Calculated properties

Calculations on Ga2Se3S2 (Cm) with r²SCAN yield a conventional cell volume of 334.4 Å³ and a number of formula units Z of 2.

Calculations on CaLaMg2 (Fm-3m, cubic) with r²SCAN yield a volume of the conventional unit cell (16 atoms) of 503.2 Å³.

With PET-OMat-S (machine-learned potential), we obtain for Ti2Mo8AlNi (P-1, triclinic) a unit cell volume (12 atoms) of 184.7 Å³.

Calculations on Sr2Pb5Cu2S8 (Cccm, orthorhombic) with r²SCAN yield a cell volume V of 1693 Å³ and a number of formula units Z of 4.